Computed values

r2SCAN+rVV10 predicts that Au2IrWSe6 (P-1) has a volume of the conventional unit cell of 921.2 Å³ and a number of atoms in the cell of 40.
hybrid DFT (HSE06) gives Sc2In3La3O12 (#146) a volume of the conventional unit cell (hexagonal axes, 60 atoms) of 875.4 Å³ and a volume per atom of 14.59 Å³.
DFT (PBE) gives Ga5InSb6 (#8) a volume of the conventional unit cell of 757.7 Å³ and a number of formula units Z of 2.
vdW-DF-cx gives BiLaCs2Se4 (#10) a volume of the conventional unit cell of 277.9 Å³ and a number of atoms in the cell of 8.